DFT results

formula, symmetry, theory, result
intermetallic Rh2Au3Zn4, #164, r²SCAN, interband ε2 (0.5 eV) 31; interband ε2 (0.75 eV) 49; interband ε2 (1 eV) 25; interband ε2 (1.25 eV) 27; interband ε2 (1.5 eV) 23; interband ε2 (2 eV) 13
intermetallic Y5Ru4Ga, #123, r²SCAN, interband ε2 (3 eV) 13; interband ε2 (5 eV) 8.9
Ti4C2AsS, P-6m2, r²SCAN, interband ε2 (0.5 eV) 46; interband ε2 (0.75 eV) 35; interband ε2 (1 eV) 31; interband ε2 (1.25 eV) 27; interband ε2 (1.5 eV) 21; interband ε2 (2 eV) 19
intermetallic Zn4Al3, #2, r²SCAN, interband ε2 (0.5 eV) 88; interband ε2 (0.75 eV) 30; interband ε2 (1 eV) 12; interband ε2 (1.25 eV) 7.0; interband ε2 (1.5 eV) 5.6; interband ε2 (2 eV) 20
magnesium nickel phosphide (MgNi4P2), #136, r²SCAN, interband ε2 (0.5 eV) 91; interband ε2 (0.75 eV) 68; interband ε2 (1 eV) 42; interband ε2 (1.25 eV) 38; interband ε2 (1.5 eV) 24; interband ε2 (2 eV) 15
Ba2SrSbN, #123, r2SCAN+rVV10, interband ε2 (3 eV) 7.3; interband ε2 (5 eV) 5.9
tantalum vanadium silicide (Ta2VSi6), #21, r²SCAN, interband ε2 (0.5 eV) 36; interband ε2 (0.75 eV) 15; interband ε2 (1 eV) 14; interband ε2 (1.25 eV) 15; interband ε2 (1.5 eV) 18; interband ε2 (2 eV) 19
β-PdZn, #123, r²SCAN, interband ε2 (3 eV) 9.3; interband ε2 (5 eV) 6.6
intermetallic Ti2NiIr9, #123, r²SCAN, interband ε2 (3 eV) 28; interband ε2 (5 eV) 8.0
intermetallic Sr2RhZn5, #107, r²SCAN, interband ε2 (3 eV) 5.9; interband ε2 (5 eV) 3.5
intermetallic HfNb2Al2, #127, r²SCAN, interband ε2 (0.5 eV) 23; interband ε2 (0.75 eV) 22; interband ε2 (1 eV) 22; interband ε2 (1.25 eV) 19; interband ε2 (1.5 eV) 17; interband ε2 (2 eV) 16
Nb4CuSi, P4/mcc, r²SCAN, interband ε2 (0.5 eV) 80; interband ε2 (0.75 eV) 54; interband ε2 (1 eV) 46; interband ε2 (1.25 eV) 36; interband ε2 (1.5 eV) 32; interband ε2 (2 eV) 32
intermetallic Mg6Ir2Pd, #164, r²SCAN, interband ε2 (0.5 eV) 46; interband ε2 (0.75 eV) 52; interband ε2 (1 eV) 37; interband ε2 (1.25 eV) 28; interband ε2 (1.5 eV) 23; interband ε2 (2 eV) 15
Hf6BAs2, #189, r²SCAN, interband ε2 (3 eV) 11; interband ε2 (5 eV) 12
intermetallic TaMo2Cr, #216, r²SCAN, interband ε2 (3 eV) 26; interband ε2 (5 eV) 16
Pt6Cu5Au, Immm, r²SCAN, interband ε2 (3 eV) 12; interband ε2 (5 eV) 4.8